Computed values

r²SCAN+rVV10 and r²SCAN run on orthorhombic Ba₂MgBiAs (Cmc2₁, no. 36) finished: elastic stiffness constant C44 = 13.2 GPa, elastic stiffness constant C55 = 29.1 GPa, elastic stiffness constant C66 = 27.1 GPa
r²SCAN+rVV10 run on orthorhombic Sr₂MgAs₂ (Cmc2₁, no. 36) finished: zz component of the Mg electric-field-gradient tensor in its principal axis system = -0.86 ×10²¹ V/m², magnesium electric field gradient (EFG) asymmetry parameter = 0.86, unsigned quadrupole coupling constant (QCC) of Mg = 4.15 MHz, max. NQR freq. (Mg) = 1.12 MHz
DFT-PBEsol run on monoclinic Co₃Ni₃Cu (Cm, no. 8), at the lattice parameters of Co₃Pt₃Cu finished: net magnetization = 1.06 μB/atom
DFT (r2SCAN) run on PdGeO4 (P21/c) finished: net magnetization = 0.00 μB/atom
SevenNet-0 (machine-learned potential) run on hexagonal Y₃CoAl₃Si₂ (P6̄2m, no. 189) finished: minimum optical phonon frequency ω_min at the Γ point (imaginary modes negative) = 88.70 1/cm
r²SCAN+rVV10 run on rhombohedral CrHf₃Te₈ (R3̄m, no. 166) finished: mean Bader charge on chromium atoms = 1.01 e, mean Bader charge on hafnium atoms = 1.80 e, mean Bader charge on tellurium atoms = -0.80 e
r²SCAN+U run on monoclinic AlMoO₂(OH)₂ (P2₁, no. 4) finished: B_0 = 154 GPa
DFT (LDA) run on hexagonal Pt₃Au (P6̄m2, no. 187) finished: formation energy per atom = 0.07 eV atom⁻¹
DFT (r2SCAN) run on orthorhombic Ca₇Ge₃N₂ (Cmmm, no. 65) finished: maximum ρλ over the transport axes = 734 ×10⁻¹⁶ Ω m²
DFT (r2SCAN) run on hexagonal Y₂MgRu₃ (P6₃/mmc, no. 194) (remark: metallic, and in good metals electrons carry most of the heat) finished: Pugh ratio (K/G) = 5.07, v_l = 4.55 km/s, transverse wave speed c_T = 1.80 km/s, mean sound velocity v_m = 2.04 km/s, Debye temperature θ_D = 229 K, amorphous limit of the lattice thermal conductivity = 0.64 W/mK
r²SCAN+rVV10 run on monoclinic Cs₂NiVS₄ (C2/c, no. 15) finished: mean Bader basin volume V_Bader of Cs = 36.8 Å3, mean Bader basin volume V_Bader of Ni = 12.8 Å3, mean Bader basin volume V_Bader of V = 9.6 Å3, mean Bader basin volume V_Bader of S = 31.7 Å3
DFT (r2SCAN) run on melilite-type Ho₂Be₂SiO₇ finished: refractive index n_⊥ for polarisation normal to c = 1.855, index of refraction for c-polarized light = 1.816
r²SCAN+rVV10 run on triclinic CuC₃N₇H₄ (P1̄, no. 2) finished: shear modulus of elasticity = 7.5 GPa, Young's modulus = 19.8 GPa, Poisson ratio (ν) = 0.32, density = 2.06 g cm⁻³, bulk modulus −V(∂P/∂V) = 16.2 GPa, elastic anisotropy index Aᵁ = 7.0
r²SCAN+rVV10 run on triclinic CeAgH₂Br₈ (P1̄, no. 2) finished: electron effective mass = 2.80 m₀
DFT (r2SCAN) run on Na5AuSe12 (P21) finished: non-SOC r2SCAN band gap = 1.11 eV
r²SCAN with HSE06 band edges run on cubic Mg₆GeO₈ (Fm3̄m, no. 225), F replacing O, crystallographic site 24e, x/a = 0.23, y/b = 0, z/c = 0 finished: ZPL for capture of a valence-band hole (initial charge state -1) = 5.12 eV, lattice reorganization energy λ (h⁺ capture, initial q = -1) = 1.66 eV, mean energy of the phonons coupled to hole capture by a centre of charge -1 = 60 meV, lower-bound estimate of the Huang–Rhys parameter S for hole trapping in charge state -1 = 27.8, classical barrier ΔE_b for non-radiative hole capture in the -1 charge state = 1.80 eV, free-to-bound emission peak (radiative hole capture, initial q = -1) = 3.46 eV
GFN1-xTB (tight binding) run on rhombohedral Sn₂SiGe₂ (R3m, no. 160) finished: mixing enthalpy with respect to R3m Sn₂Si₃ and R3m Sn₂Ge₃ = -68.49 meV atom⁻¹
DFT (r2SCAN) run on osmium/InGaAs₂(110) Schottky junction finished: areal energy density of the interface = 1.49 J/m^2
DFT (r2SCAN) run on orthorhombic BaCuInSn₂ (Imm2, no. 44) finished: imaginary part of the dielectric constant due to interband transitions at 3 eV = 14, imaginary part of the dielectric constant due to interband transitions at 5 eV = 5.5
r²SCAN+rVV10 run on tetragonal BaGa₂Te₄ (P4/nbm, no. 125), 600 K finished: frequency ω at which the normalized cumulative κ_L reaches 50% = 27 1/cm, frequency ω at which the normalized cumulative κ_L reaches 90% = 88 1/cm
DFT-PBEsol run on monoclinic NaLi₃Cu₂As₂ (Pm, no. 6) finished: formation energy per atom = -0.42 eV atom⁻¹
DFT-PBEsol run on YNbP2 (R-3m) finished: formation energy per atom = -1.21 eV atom⁻¹
DFT (r2SCAN) run on rhombohedral GaAl₆Sb₄As₃ (R3m, no. 160) finished: mean atomic volume = 26.5 A^3/atom
DFT (r2SCAN) run on tetragonal Ag₂BeGeS₄ (I4̄, no. 82) finished: mean atomic volume = 19.8 A^3/atom